First-principles data

formula	space group	case	functional	remark	result
BaGaSiF	P4/nmm	-	PBEsol	-	lowest zone-center optical phonon frequency (negative if imaginary) 62.12 cm-1
Nb$_4$Ir$_5$In	P4/mmm	-	r²SCAN	-	real part of the dielectric function at 633 nm 13; imaginary relative permittivity (2nk) at 633 nm 24
monoclinic BaAgBiS3	P21/m, #11	-	r2SCAN+rVV10 shifted to the HSE06 gap	-	static refractive index n(0) 2.75; clamped-ion dielectric permittivity ε(∞) 7.54; n at 589 nm 3.02; birefringence Δn at long wavelengths 0.116; Δn at 589 nm 0.156; direct absorption onset at α = 1 μm⁻¹ 2.58 eV
SrGaSbO	P6$_3$mc	-	r²SCAN	-	conduction-band density-of-states effective mass 1.3 mₑ; CB effective density of states at 300 K 3.9e+19 cm^-3; CB1–CB2 separation 0.00 eV; hole effective mass m$_h$* 0.45 mₑ; density of states effective mass of holes 1.1 mₑ; effective density of states at the valence band edge at 300 K 2.9e+19 cm^-3
TmScIn$_2$Te$_4$	P2/m	-	r2SCAN+rVV10	-	real part of the dielectric function at 633 nm 18; imaginary relative permittivity (2nk) at 633 nm 4.8
C$_{16}$H$_{12}$N$_4$O$_4$Zn	C2/c	-	r2SCAN+rVV10	-	bulk elastic modulus 26 GPa
BaIr$_2$GaGe	I4mm	-	r²SCAN	-	11 component of the elastic stiffness tensor in Voigt notation 181 GPa; 12 component of the elastic stiffness tensor in Voigt notation 64.4 GPa; 13 component of the elastic stiffness tensor in Voigt notation 45.3 GPa; 33 component of the elastic stiffness tensor in Voigt notation 79.4 GPa; 44 component of the elastic stiffness tensor in Voigt notation 58.8 GPa; 66 component of the elastic stiffness tensor in Voigt notation 72.7 GPa
Mg$_2$KGaS$_4$	I$\bar{4}$2m	-	LDA	-	calculated minimum direct energy gap 2.403 eV
zircon-type HfSiO$_4$	-	Mn$_\text{i}$ migration, q=+3, unpaired electrons: 4	HSE06	-	E$_{mig}$ along [0 0 1] 0.76 eV
Cmc21 Si2N2O(010) on R-3m Ba2PCl(10-14)	-	-	r2SCAN+rVV10	-	interfacial work of separation 2.42 J m-2; closest atomic contact across the interface 2.18 angstrom; dipole-induced potential shift at the interface 1.11 eV
L12 Pt3Sn	Pm-3m	-	r²SCAN	-	shear elastic modulus 64.3 GPa; Young's modulus of elasticity 176 GPa; Poisson ratio 0.37; theoretical density 17.9 g cm⁻³; inverse volume compressibility 222 GPa; A$_U$ 0.24
TaRh$_3$	I4/mmm	-	r²SCAN	-	bulk elastic modulus 282 GPa
HgScAu$_2$Si$_2$	P$\bar{6}$m2	+4.5% biaxial strain in the (0001) plane, other dimensions held	HSE06	-	lowest zone-center optical phonon frequency (negative if imaginary) 31.17 cm-1
Zr4C2BiP	P-6m2	-	r²SCAN	-	volume-normalised absorption cross-section of a small spherical particle in water over 400–700 nm 18 μm²/μm³; volume-normalised absorption cross-section of a small spherical particle in water over 700–1350 nm 4.2 μm²/μm³
HgInF	P4/nmm	-	r²SCAN	-	principal EFG component V$_{zz}$ at the In site -5.87 ×10²¹ V/m²; asymmetry parameter of the electric field gradient at In 0.00; magnitude of the In quadrupole coupling constant 110 MHz; highest zero-field quadrupole resonance frequency of the In nuclei 18.3 MHz; principal EFG component V$_{zz}$ at the F site 0.80 ×10²¹ V/m²; asymmetry parameter of the electric field gradient at F 0.00
(0001) Nb$_5$N$_6$ surface	P6$_3$/mcm	half a layer of Nb termination above 3 N	r²SCAN	-	outward relaxation of surface Nb atoms relative to the slab center -0.36 angstrom
InSnCrF$_6$	P3	sheet, 2 layers	r2SCAN+rVV10	doubtful	cleavage energy E$_{cl}$ 0.59 J m-2
KAlH$_2$	Cmcm	-	WC	-	calculated energy band gap 1.23 eV
Hf$_3$Au	Pm$\bar{3}$n	-	r²SCAN	-	mean Hf Bader volume 17.4 Å^3; mean Au Bader volume 28.2 Å^3
Al$_4$SiC$_4$	P6$_3$mc	interstitial C, in the growth that favours it most	r2SCAN with HSE06 band edges	further charges may be stable	E$_f$(q = +4, E$_F$ = E$_{VBM}$) 1.22 eV; E$_f$(q = +3, E$_F$ = E$_{VBM}$) 1.67 eV; E$_f$(q = +2, E$_F$ = E$_{VBM}$) 2.15 eV; E$_f$(q = +1, E$_F$ = E$_{VBM}$) 2.56 eV; E$_f$(q = 0, E$_F$ = E$_{VBM}$) 3.67 eV; E$_f$(q = -1, E$_F$ = E$_{VBM}$) 5.04 eV
Rh$_2$Pd	P$\bar{3}$m1	neutral vacancy on the Rh sublattice, 27-atom cell	r²SCAN	-	electronic DOS in a window of about ±0.4 eV centered on the Fermi energy 1.517 states/eV per atom
BaCa$_2$(CO$_3$)$_2$F$_2$	Cmcm	Nd dopant on a Ca site, in the growth that favours it most	r2SCAN with HSE06 band edges	-	E$_f$(q = +1, E$_F$ = E$_{VBM}$) -3.03 eV; E$_f$(q = 0, E$_F$ = E$_{VBM}$) 2.35 eV; E$_f$(q = -1, E$_F$ = E$_{VBM}$) 6.36 eV
Cu2Fe3Sn(PO4)6	P1	-	r2SCAN+U	-	mean atomic volume 12.1 Å3/atom
CuScTeO6	P42nm	-	r²SCAN	-	bulk elastic modulus 181 GPa
Yb$_2$IrIn$_8$	P4/mmm	-	r²SCAN	-	bare Drude plasma energy 4.13 eV; unscreened plasma energy (minimum over polarisation directions) 3.22 eV; lowest plasmon energy ħω_pl 12.10 eV; plasmonic quality factor −ε$_1$/ε$_2$ at 633 nm 0.44; percentage of solar radiation absorbed by an opaque slab 32 %; VLT (10 nm film) 16 %
Zr$_3$S$_2$Se$_4$	P$\bar{3}$m1	-	SCAN+rVV10	-	mean atomic volume 24.8 Å3/atom
V$_6$GaSn	Amm2	-	r²SCAN	-	resistivity–mean free path product along the worst axis 33.3 ×10⁻¹⁶ Ω m²
Mg$_3$PdPt	Cmcm	-	r²SCAN	-	resistivity–mean free path product along the worst axis 18.8 ×10⁻¹⁶ Ω m²
Cu$_3$Al$_3$Se$_4$S$_2$	Cm	-	PBEsol	-	formation energy per atom -0.57 eV per atom
Hf$_2$FeAu	P4/mmm	-	r²SCAN	-	Hf 5d projected DOS at the Fermi level (states/eV per Hf atom) 0.65; Fe 3d projected DOS at the Fermi level (states/eV per Fe atom) 0.44; Au 5d projected DOS at the Fermi level (states/eV per Au atom) 0.13
Ba(NO3)Cl	Pnma	Cl vacancy, in equilibrium with the phases into which the crystal would decompose	r2SCAN with HSE06 band edges	-	E$_f$(q = +1, E$_F$ = E$_{VBM}$) -2.37 eV
Pd2AuZn5	I4/mmm	-	r²SCAN	-	bare Drude plasma energy 7.07 eV; unscreened plasma energy (minimum over polarisation directions) 6.63 eV; plasmonic quality factor −ε$_1$/ε$_2$ at 633 nm 2.9; percentage of solar radiation absorbed by an opaque slab 21 %; VLT (10 nm film) 47 %; width of the hyperbolic frequency range 0.00 eV